Simulation summary

Q: What does r2SCAN give for S5 Sb1 Y6 (space group C2/m, monoclinic)?
A: The yttrium 4d occupation number per atom is 2.1, the antimony 5s occupation number per atom is 1.4, the occupied Sb 5s band center relative to the Fermi level is -10.23 eV, the antimony 5p occupation number per atom is 3.9, the occupied Sb 5p band center relative to the Fermi level is -3.03 eV and the sulfur 3p occupation number per atom is 4.7.

Task: estimate the r2SCAN result for the (101) surface of KReO4 (space group I41/a) (ending in K over O, from the bulk band edges).
Answer: surface ionisation energy 6.97 eV

Task: estimate the r2SCAN+U result for Fe1 O6 Pt1 Sb1 (space group P3̄1c, trigonal) (at 600 K).
Answer: phonon thermal conductivity along the a axis 7.0 W/m·K, lattice thermal conductivity along the b axis 7.0 W/m·K and c-axis phonon thermal conductivity kph 5.1 W/m·K

Task: estimate the r2SCAN+rVV10 with HSE06 band edges result for Vac_Ba in Ba4 Bi2 O1 (space group I4mm, tetragonal) (site 4b at 0 0.5 0.16, in the growth that favours it most) (remark: further charges may be stable).
Answer: defect formation energy with EF halfway between the VBM and CBM 0.63 eV

Q: What does r2SCAN give for B2 Ru3 U1 (space group P6/mmm, hexagonal)?
A: The interband contribution to ε2 at 0.5 eV is 36, the interband contribution to ε2 at 0.75 eV is 44, the interband contribution to ε2 at 1 eV is 40, the interband contribution to ε2 at 1.25 eV is 43, the interband contribution to ε2 at 1.5 eV is 31 and the interband contribution to ε2 at 2 eV is 28.

Q: What does PBEsol give for Cu1 La1 Sb1 (space group P6₃/mmc, hexagonal)?
A: The frequency of the lowest Γ-point optical mode (negative values denote imaginary frequencies) is 50.78 cm-1, the phonon-limited basal-plane resistivity at room temperature is 74.88 μΩ-cm, the ρc (phonon-limited, 300 K) is 119.5 μΩ-cm, the λ is 0.703 and the electronic mean free path ℓ at room temperature is 2.079 nm.

Task: estimate the r2SCAN result for Al1 Er1 (space group Pbcm, orthorhombic).
Answer: shear modulus 49.5 GPa, modulus of elasticity in tension 121 GPa, lateral contraction ratio ν 0.22, density 7.13 g/cc, bulk modulus B 71.0 GPa and elastic anisotropy (universal index) 0.15
In the lab, it shows a density of 7.082 g/cm³ (X-ray density).

Task: estimate the WC result for Ca1 Cu1 F6 (space group R3̄, rhombohedral) (+0.8% biaxial strain in the (0001) plane).
Answer: spin polarization near the Fermi level 99.93 % and highest spin magnetic moment among all atomic sites 0.466 μ_B